Compound  Space group  Method  Modulus of hydrostatic compression [GPa]
Ba12AgAu6  Im-3, No. 204  DFT (r2SCAN)  13.5
ordered Mg0.5Zn0.5Zr  P4mm, No. 99  DFT (r2SCAN)  75.1